Calculations on alpha-Sn in Fd-3m with MS2 yield a volume of the conventional unit cell of 277.6 Å³ and a number of atoms in the cell of 8.

With DFT-LDA, we obtain for Ga₅NPAs₃ in Cm a volume of the conventional unit cell of 381.2 Å³, a number of formula units Z of 2 and a volume per atom of 19.06 Å³.

Calculations on Cu₂MnSbS₄ in I-42m with rMS-RPBEl yield a volume of the conventional unit cell of 338.8 Å³, a number of atoms in the cell of 16 and a volume per atom of 21.18 Å³.

Calculations on CaAlOsO5 in C2/c with r2SCAN meta-GGA yield a volume of the conventional unit cell (32 atoms) of 386.9 Å³.

With r²SCAN+rVV10, we obtain for AgScTe₂ in P-4m2 a volume of the conventional unit cell of 124.6 Å³, a number of formula units Z of 1 and a volume per atom of 31.16 Å³.

Calculations on PdAu₄ in C2/m with DFT (PBEsol) yield a volume of the conventional unit cell of 164.5 Å³ and a number of atoms in the cell of 10.

With r2SCAN meta-GGA, we obtain for BiAlO₃ in R-3c a volume of the conventional unit cell (hexagonal axes, 30 atoms) of 322.5 Å³ and a volume per atom of 10.75 Å³.

With r²SCAN+D4, we obtain for SiH₃F in Cmc2₁ a volume of the conventional unit cell (Z = 4) of 267.0 Å³ and a volume per atom of 13.35 Å³.

Calculations on CaV₂O₄ in I4₁/amd with HSE06 hybrid DFT yield a volume of the conventional unit cell (28 atoms) of 335.4 Å³.

With rev-vdW-DF2, we obtain for AlB2N2As in Fmm2 a volume of the conventional unit cell (Z = 4) of 286.3 Å³.

With r2SCAN meta-GGA, we obtain for Mn₃Ir₃Ge₂B in P-62m a volume of the conventional unit cell (Z = 1) of 121.0 Å³.

With DFT (PBE), we obtain for Zr₄As₅S₃ in P4mm a volume of the conventional unit cell of 225.2 Å³ and a number of formula units Z of 1.

Calculations on MgMn₃CoNi₃ in P4mm with r2SCAN meta-GGA yield a volume of the conventional unit cell of 100.0 Å³ and a number of formula units Z of 1.

Calculations on W₄Mo in Fmmm with PET-OMAD-S (machine-learned potential) yield a volume of the conventional unit cell of 312.7 Å³ and a number of formula units Z of 4.

With DFT-LDA, we obtain for Sr2InNbO6 in Fm-3m a volume of the conventional unit cell (40 atoms) of 531.6 Å³.

Calculations on CSi9 in I-4m2 with GFN1-xTB (tight binding) yield a volume of the conventional unit cell (Z = 2) of 388.3 Å³.